Computed values

crystal	space group	system	functional	calculated band gap E_g [eV]
monoclinic FeC6N6H4	P21/c, #14	-	r²SCAN+rVV10	4.84
monoclinic Mg8SeSTe6	Pm, #6	-2% [010] uniaxial strain	r²SCAN	3.00
tetragonal Be4Zr3B4	I4/mmm, #139	-	r²SCAN	0.00
monoclinic AlAgBa	C2/m, #12	-	r²SCAN	0.00